Computed values

crystal & space group & functional & result \\
\hline
NaLiCoCl₄ & No. 5 & r2SCAN+U+rVV10 & 3d-projected electron count per Co site in the occupied bands 7.2; occupied Co 3d band center relative to the valence band maximum -2.81 eV; 3p-projected electron count per Cl site in the occupied bands 5.7; occupied Cl 3p band center relative to the valence band maximum -1.72 eV \\
Ga₃PTe₃ & No. 8 & HSE06 + SOC & thermoelectric power of the undoped crystal at room temperature -281 μV K⁻¹; thermoelectric power of the undoped crystal at 600 K -180 μV K⁻¹; thermoelectric power of the undoped crystal at 900 K -151 μV K⁻¹ \\